Computed values

crystal  space group  method  result
AgTa2S4  P63/mmc  r²SCAN+rVV10  cell volume V 552.2 Å³; number of atoms in the cell 28; volume per atom 19.72 Å³
CsAg5Te3  P42/mnm  PBE  cell volume V (Z = 4) 1030 Å³
Tl5AgO2Te  P4/mmm  PBEsol  cell volume V 255.4 Å³; number of formula units Z 1; volume per atom 28.38 Å³
Sc2InBN4  R3m  PBEsol  cell volume V (hexagonal axes) 241.3 Å³; number of atoms in the cell 24; volume per atom 10.06 Å³